{"formula": "CaBa2Po3", "sg": "P-3m1", "xc": "r²SCAN+SOC", "valence-band spin-splitting energy [meV]": 0.00, "spin-splitting coefficient αVB [eV Å]": 0.00, "CB spin splitting [meV]": 0.00, "coefficient α of the linear-in-k spin splitting in the conduction band [eV Å]": 0.00}
{"formula": "RhBa4SbO8", "sg": "Cmmm", "xc": "DFT-r2SCAN", "bulk modulus B [GPa]": 113}
{"formula": "OsTl2Br2Cl4", "sg": "C2/m", "xc": "r²SCAN+rVV10 shifted to the HSE06 gap", "calculated absorption edge offset above Eg [eV]": 0.10, "energy at which direct absorption first reaches 10 per micrometre [eV]": 2.50, "589 nm absorption coefficient due to k-conserving transitions [per μm]": 1.9, "ideal solar cell efficiency η (thickness L = 0.5 μm, direct absorption) [%]": 20.9}
{"formula": "LuY15O24", "sg": "C2", "xc": "DFT-r2SCAN", "remark": "signs depend on the cell's orientation", "e34 component of the piezoelectric stress tensor [C m⁻²]": -0.02, "e36 component of the piezoelectric stress tensor [C m⁻²]": 0.00}
{"formula": "InBaF5", "sg": "Immm", "xc": "DFT-r2SCAN", "electron effective mass along a [m0]": 0.58, "me*[001] [m0]": 0.64, "electron effective mass along the b axis [m0]": 0.68}
{"formula": "glassy Ge0.07Sb0.33Se0.1S0.5", "xc": "r²SCAN+rVV10", "remark": "a learned potential made the glass; this method failed its lab check; its conductivities tend to be low", "thermal conductivity at 600 K from Allen-Feldman theory [W/(m·K)]": 0.188}
{"formula": "Nb4CTe5", "sg": "C2/m", "xc": "DFT-r2SCAN", "perceptual lightness L*": 71, "color coordinate a*": 0.00, "color parameter b*": 1, "C*": 1}
{"formula": "(100)-oriented cubic perovskite SnSrO3 surface", "case": "outermost layer SnO2, subsurface SrO and, on the other side, outermost layer SrO, subsurface SnO2", "xc": "DFT-r2SCAN", "average surface energy [J/m^2]": 1.25, "unoccupied surface-state position below the conduction band edge [eV]": 1.16, "mean direction-averaged surface stress (tensile positive) [N/m]": 1.9}
{"formula": "Ni2Nb4N", "sg": "Fd-3m", "xc": "DFT-r2SCAN", "single-crystal elastic constant C11 [GPa]": 380, "single-crystal elastic constant C12 [GPa]": 159, "single-crystal elastic constant C44 [GPa]": 113}
{"formula": "cubic Ni3Ge(110) on orthorhombic Ge2ON2(110)", "xc": "r²SCAN+rVV10", "remark": "this method failed a lab check: work of separation", "ideal work of separation [J/m^2]": 2.53}
{"formula": "β-SrCN2", "case": "strontium-site vacancy (VSr)", "xc": "r²SCAN with HSE06 band edges", "remark": "further charges may be stable", "0–0 transition energy for electron capture starting from charge state -1 [eV]": 2.55, "reorganization energy for electron capture by the q = -1 defect [eV]": 0.83, "mean phonon energy Eph for capture of an electron by the -1 charge state [meV]": 50, "lower bound on the HR factor for electron capture at charge -1": 16.5, "classical barrier for nonradiative electron capture in the -1 charge state [eV]": 0.90, "PL peak position for radiative electron capture by the -1 charge state [eV]": 1.72}
{"formula": "CuFeAg2Sb2O8", "sg": "P-4", "xc": "DFT-r2SCAN", "magnetic moment per atom [Bohr magnetons per atom]": 0.36}
{"formula": "CaGa2Sb2", "sg": "P63/mmc", "xc": "r²SCAN+rVV10", "ρ × λ (worst axis) [×10⁻¹⁶ Ω m²]": 374}
{"formula": "Sn2Sb2Se5", "sg": "P-3m1", "xc": "r²SCAN+rVV10", "conduction-band effective mass parallel to the ab plane [m0]": 0.17, "me*[001] [m0]": 0.80}
{"formula": "Sr2TeSe", "sg": "R3m", "xc": "DFT-HSE06", "calculated bandgap [eV]": 2.56}
{"formula": "KTl2LuF6", "sg": "I4/m", "xc": "DFT-HSE06", "calculated smallest direct band-gap energy Eg,dir [eV]": 5.35, "calculated band-gap energy (incl. SOC) [eV]": 5.15, "calculated smallest same-k valence-to-conduction gap with SOC [eV]": 5.15}
{"formula": "RbGeIO6", "sg": "P312", "xc": "DFT-r2SCAN", "magnetic moment per atom [Bohr magnetons per atom]": 0.00}
{"formula": "GaMn4C2As", "sg": "P-6m2", "xc": "DFT-PBEsol", "V/N [Å3/atom]": 10.7}
{"formula": "Dy2O6S", "sg": "C2/c", "case": "for T = 300 K", "xc": "DFT-r2SCAN", "intragrain lattice thermal conductivity along a for a grain size of 100 nm [W/(m·K)]": 2.1, "single-grain lattice thermal conductivity κl (b axis, 100 nm grain) [W/(m·K)]": 4.2, "c-axis lattice thermal conductivity of a single 100 nm grain [W/(m·K)]": 3.9}
{"formula": "Y3PtPd2In3", "sg": "P-62m", "xc": "r²SCAN+SOC", "remark": "doubtful: it includes the strain energy of another functional's geometry", "formation energy from the elements [eV/atom]": -0.96}
{"formula": "Re2Co21B6", "sg": "Fm-3m", "xc": "DFT-r2SCAN", "shear modulus [GPa]": 113, "Young's modulus of elasticity [GPa]": 297, "Poisson's ratio (μ)": 0.31, "volumetric mass density [g/cc]": 9.95, "modulus of hydrostatic compression [GPa]": 265, "universal anisotropy index (5G_V/GR + KV/KR − 6)": 0.11}
{"formula": "β-PbO", "sg": "Pbcm", "case": "electrons", "xc": "HSE06+SOC", "Seebeck coefficient α for a doping density of 1e+18/cm³ at 600 K [μV/K]": -576, "Seebeck coefficient α for a doping density of 1e+19/cm³ at 600 K [μV/K]": -379, "Seebeck coefficient α for a doping density of 1e+20/cm³ at 600 K [μV/K]": -191, "Seebeck coefficient α for a doping density of 1e+21/cm³ at 600 K [μV/K]": -52}
{"formula": "CoBr2", "sg": "P-3m1", "experiment": "formation enthalpy -220.9 kJ/mol (C6, 298 K)", "xc": "BEEF-vdW", "formation energy from the elements [eV/atom]": -0.36}
{"formula": "VZnMg14O16", "sg": "Pmmm", "xc": "DFT-HSE06", "calculated bandgap [eV]": 2.89}
{"formula": "VAlZnO4", "sg": "Imma", "xc": "r²SCAN+U", "ΔE to next VB (same spin) [eV]": 0.03}
{"formula": "12R-Ru3ZrBa4O12", "xc": "r²SCAN shifted to the HSE06 gap", "long-wavelength limit of the optical refractive index n∞": 2.87, "high-frequency dielectric constant": 8.26, "refractive index at 589 nm": 2.07, "long-wavelength birefringence": 1.174, "Δn(589 nm)": 0.293, "energy at which direct absorption first reaches 1 per micrometre [eV]": 1.40}
{"formula": "LaNi4Ga", "sg": "Cmmm", "xc": "DFT-r2SCAN", "ε1 at 633 nm": -7.2, "imaginary part of the relative permittivity at 633 nm": 20}
{"formula": "In2PdSr", "sg": "Cmcm", "case": "neutral palladium-site vacancy (VPd), Pd-rich", "xc": "DFT-r2SCAN", "formation energy before geometry optimization [eV]": 1.73, "Δμ_tot [μ_B]": 0.0}
{"formula": "Al5As3S3", "sg": "Pmc2_1", "xc": "r²SCAN+rVV10", "calculated bandgap [eV]": 2.82}
{"formula": "Rb4PtP2", "sg": "R-3m", "xc": "r²SCAN+rVV10", "E_hull [meV atom⁻¹]": 29, "E_coh per atom [eV/atom]": 2.83, "volumetric mass density [g/cc]": 3.86, "formation energy E_f calculated with spin–orbit coupling (SOC) [eV/atom]": -0.460}
{"formula": "LaBa5S6", "sg": "C2/m", "xc": "r²SCAN+rVV10", "optical reflectivity R at 450 nm [%]": 15, "optical reflectivity R at 550 nm [%]": 11, "optical reflectivity R at 633 nm [%]": 8, "optical reflectivity R at 650 nm [%]": 8}
{"formula": "1T-TaSe2", "case": "ε_[11-20] = +1.6%, uniaxial", "xc": "rev-vdW-DF2", "lowest Γ-point phonon frequency excluding acoustic modes (imaginary reported as negative) [cm^-1]": 143.9}